BaTiOF4 in Pbcm
functional: r2SCAN meta-GGA
dimensionless Fröhlich hole–phonon coupling constant: 9.64
average ħω_LO: 54 meV

monoclinic ordered BaTe$_{0.2}$S$_{0.8}$ in #12
functional: r2SCAN+rVV10 and r2SCAN
dimensionless Fröhlich hole–phonon coupling constant: 3.05
h⁺ polaron binding energy: 88 meV
hole effective mass including the polaron correction: 2.0 m0
average ħω_LO: 28 meV